{"compound": "AlNiO3", "space_group": "R3c", "system": "on the lattice of TiNiO3", "method": "rSCAN", "net magnetic moment [μB per atom]": 0.20}
{"compound": "ordered IrGa₀.₂₅Al₀.₇₅", "space_group": "P4/mmm", "method": "DFT-r2SCAN", "formation energy [eV per atom]": -0.88}
{"compound": "AlNbO4", "space_group": "Pnc2", "system": "+2.4% uniaxial strain along [100]", "method": "revPBE0", "calculated band gap [eV]": 5.43}
{"compound": "Y₄Pt₂Ag", "space_group": "R3̄m", "method": "DFT-r2SCAN", "states at the Fermi level [per eV per atom]": 0.66}
{"compound": "MnV₃Se₆", "space_group": "R3", "method": "DFT-HSE06", "calculated gap of one spin [eV]": 1.56}
{"compound": "Pd₃Au₂In₂", "space_group": "C2/m", "method": "DFT-r2SCAN", "unscreened plasma energy of free electrons [eV]": 6.89, "least unscreened plasma energy over polarisations [eV]": 6.27, "plasmonic quality −ε1/ε2 at 633 nm": 0.66, "sunlight absorbed by an opaque piece [%]": 32, "daylight through a 10 nm film [%]": 37, "width of hyperbolic range [eV]": 0.00}
{"compound": "Pd₈InBi₂", "space_group": "Immm", "method": "DFT-r2SCAN", "electrons per atom (filled shells, Pd 4d)": 9.4, "band centre from the Fermi level (filled shells, Pd 4d) [eV]": -2.80, "electrons per atom (filled shells, In 5s)": 1.1, "band centre from the Fermi level (filled shells, In 5s) [eV]": -6.45, "electrons per atom (filled shells, In 5p)": 2.0, "band centre from the Fermi level (filled shells, In 5p) [eV]": -3.72}
{"compound": "Sr₂Pd₄Ga₃Sb", "space_group": "P4̄m2", "method": "DFT-r2SCAN", "formation energy [eV per atom]": -0.76}
{"compound": "rock-salt EuS", "method": "r2SCAN+rVV10", "bulk modulus [GPa]": 57, "measured": "bulk modulus 61 GPa (298 K)"}
{"compound": "Lu3(SeO3)4F", "space_group": "P63", "system": "at 300 K", "method": "DFT-r2SCAN", "median free path (heat carriers) [nm]": 18, "median speed (heat carriers) [km/s]": 1.9, "median lifetime (heat carriers) [ps]": 9.0}
{"compound": "1T-PtS2", "space_group": "P-3m1", "system": "holes", "method": "HSE06 + spin-orbit coupling", "Seebeck coefficient at 600 K (doping 1e+18 per cm³) [μV/K]": 678, "Seebeck coefficient at 600 K (doping 1e+19 per cm³) [μV/K]": 480, "Seebeck coefficient at 600 K (doping 1e+20 per cm³) [μV/K]": 284, "Seebeck coefficient at 600 K (doping 1e+21 per cm³) [μV/K]": 104}
{"compound": "Ti₄MoCu₃", "space_group": "P4/mmm", "method": "DFT (LDA)", "remark": "doubtful: it includes the strain energy of another functional's geometry", "formation energy [eV per atom]": -0.08}
{"compound": "YZnGa2", "space_group": "Cmcm", "method": "DFT-r2SCAN", "colour CIELAB (L*)": 81, "colour CIELAB (a*)": -1, "colour CIELAB (b*)": 1, "colour CIELAB (C*)": 1}
{"compound": "ordered LaP₀.₈As₀.₂", "space_group": "Immm", "method": "DFT-HSE06", "volume [Å³ per atom]": 28.0}
{"compound": "Zr₃Ru₄Ga", "space_group": "P4/mmm", "method": "DFT-r2SCAN", "volume [Å³ per atom]": 16.4}
{"compound": "P6/mmm ScB2(10-11) on Pm-3m SrTiO3(110)", "method": "r2SCAN+rVV10", "shortest distance across [Å]": 1.44, "interface dipole [eV]": -0.102}